orthorhombic Ge$_5$Rh$_3$Y$_2$ (#72) was studied in r2SCAN, where its elastic constant (C11) equals 207 GPa, its elastic constant (C12) equals 118 GPa, its elastic constant (C13) equals 105 GPa, its elastic constant (C22) equals 216 GPa, its elastic constant (C23) equals 107 GPa and its elastic constant (C33) equals 158 GPa. V2Cu3Sb4 (P63/mmc) was studied in r2SCAN, where its elastic constant (C11) equals 179 GPa, its elastic constant (C12) equals 66.2 GPa, its elastic constant (C13) equals 50.3 GPa, its elastic constant (C33) equals 186 GPa and its elastic constant (C44) equals 45.2 GPa. Within r2SCAN+rVV10, triclinic C$_{16}$H$_{13}$ClN$_2$S (#2) is found to have an elastic constant (C24) of 3.1 GPa, an elastic constant (C25) of -3.0 GPa, an elastic constant (C26) of -4.4 GPa, an elastic constant (C34) of 4.4 GPa, an elastic constant (C35) of -5.4 GPa and an elastic constant (C36) of -1.2 GPa. rhombohedral HfNbZn$_8$Zr$_2$ (#160) was studied in r2SCAN, where its elastic constant (C11) equals 230 GPa, its elastic constant (C12) equals 72.2 GPa, its elastic constant (C13) equals 70.6 GPa, its elastic constant (C33) equals 234 GPa, its elastic constant (C44) equals 76.9 GPa and its elastic constant (C14) equals -0.7 GPa. henmilite B$_2$Ca$_2$CuH$_{12}$O$_{12}$ (#2) was studied in r2SCAN, where its elastic constant (C45) equals -2.2 GPa, its elastic constant (C46) equals 2.0 GPa and its elastic constant (C56) equals -0.3 GPa. YScPt2Ga4 (Amm2) was studied in r2SCAN, where its elastic constant (C44) equals 48.7 GPa, its elastic constant (C55) equals 70.2 GPa and its elastic constant (C66) equals 90.4 GPa. ScGa3N4 (Cm) was studied in r2SCAN, where its elastic constant (C44) equals 70.3 GPa, its elastic constant (C55) equals 77.0 GPa, its elastic constant (C66) equals 75.6 GPa, its elastic constant (C15) equals 2.4 GPa, its elastic constant (C25) equals -6.9 GPa and its elastic constant (C35) equals -5.6 GPa. Within r2SCAN+rVV10, monoclinic AgSbTe (#12) is found to have an elastic constant (C11) of 80.4 GPa, an elastic constant (C12) of 40.3 GPa, an elastic constant (C13) of 33.9 GPa, an elastic constant (C22) of 80.6 GPa, an elastic constant (C23) of 49.6 GPa and an elastic constant (C33) of 71.1 GPa. Within r2SCAN, Pd4CuGa (Cmmm) is found to have an elastic constant (C11) of 249 GPa, an elastic constant (C12) of 159 GPa, an elastic constant (C13) of 113 GPa, an elastic constant (C22) of 208 GPa, an elastic constant (C23) of 162 GPa and an elastic constant (C33) of 246 GPa. Within r2SCAN, rhombohedral Ag$_6$F$_{12}$Ti (#148) is found to have an elastic constant (C15) of -1.5 GPa. Within r2SCAN+U+rVV10, triclinic As$_2$F$_{12}$Mn (#2) is found to have an elastic constant (C24) of -0.1 GPa, an elastic constant (C25) of 1.4 GPa, an elastic constant (C26) of 1.9 GPa, an elastic constant (C34) of 1.1 GPa, an elastic constant (C35) of -3.4 GPa and an elastic constant (C36) of 3.3 GPa. Within r2SCAN+U, trigonal AgBiF$_6$Ni (#163) is found to have an elastic constant (C11) of 101 GPa, an elastic constant (C12) of 77.3 GPa, an elastic constant (C13) of 38.5 GPa, an elastic constant (C33) of 34.3 GPa, an elastic constant (C44) of 12.6 GPa and an elastic constant (C15) of 2.6 GPa. Within r2SCAN, triclinic Al$_2$BaO$_{14}$P$_4$ (#2) is found to have an elastic constant (C24) of 8.4 GPa, an elastic constant (C25) of -0.8 GPa, an elastic constant (C26) of -19.4 GPa, an elastic constant (C34) of 3.8 GPa, an elastic constant (C35) of -4.4 GPa and an elastic constant (C36) of -10.9 GPa. Within r2SCAN, La2NiZn3 (Pmm2) (remark: elastically unstable) is found to have an elastic constant (C11) of 62.8 GPa, an elastic constant (C12) of 45.8 GPa, an elastic constant (C13) of 50.9 GPa, an elastic constant (C22) of 105 GPa, an elastic constant (C23) of 61.3 GPa and an elastic constant (C33) of 103 GPa. Within r2SCAN+U, VO2 (P-1) is found to have an elastic constant (C44) of 43.5 GPa, an elastic constant (C55) of 53.9 GPa, an elastic constant (C66) of 55.4 GPa, an elastic constant (C14) of -11.4 GPa, an elastic constant (C15) of -19.7 GPa and an elastic constant (C16) of -14.3 GPa. Within r2SCAN+U, rhombohedral B$_6$Ba$_7$FeO$_{18}$ (#148) is found to have an elastic constant (C15) of 2.0 GPa. Within r2SCAN, CuScAs2O7 (C2) is found to have an elastic constant (C44) of 36.7 GPa, an elastic constant (C55) of 63.4 GPa, an elastic constant (C66) of 22.9 GPa, an elastic constant (C15) of -16.5 GPa, an elastic constant (C25) of 18.9 GPa and an elastic constant (C35) of 20.7 GPa. monoclinic AsGeP (#4) was studied in r2SCAN+rVV10 and r2SCAN, where its elastic constant (C46) equals 4.0 GPa. Within r2SCAN, monoclinic Co$_2$Rh$_3$ (#12) is found to have an elastic constant (C44) of 134 GPa, an elastic constant (C55) of 84.4 GPa, an elastic constant (C66) of 89.4 GPa, an elastic constant (C15) of 18.8 GPa, an elastic constant (C25) of 15.2 GPa and an elastic constant (C35) of -72.8 GPa. Within r2SCAN, trigonal CuS$_2$Sc (#156) is found to have an elastic constant (C11) of 159 GPa, an elastic constant (C12) of 59.9 GPa, an elastic constant (C13) of 55.4 GPa, an elastic constant (C33) of 158 GPa, an elastic constant (C44) of 31.2 GPa and an elastic constant (C14) of 7.7 GPa. Within r2SCAN+rVV10, monoclinic Ba$_2$Bi$_4$In$_2$Y (#12) is found to have an elastic constant (C46) of 4.1 GPa. tetragonal Cl$_4$Cs$_2$Pd (#123) was studied in r2SCAN+rVV10, where its elastic constant (C11) equals 21.1 GPa, its elastic constant (C12) equals 4.3 GPa, its elastic constant (C13) equals 11.7 GPa, its elastic constant (C33) equals 22.9 GPa, its elastic constant (C44) equals 10.2 GPa and its elastic constant (C66) equals 6.6 GPa. Within r2SCAN+rVV10 and r2SCAN, cubic ordered Mg$_{0.25}$Hg$_{0.75}$S (#215) is found to have an elastic constant (C11) of 72.0 GPa, an elastic constant (C12) of 56.5 GPa and an elastic constant (C44) of 21.5 GPa. monoclinic FeMgMo$_3$O$_{14}$V (#4) was studied in r2SCAN+U, where its elastic constant (C46) equals 6.4 GPa.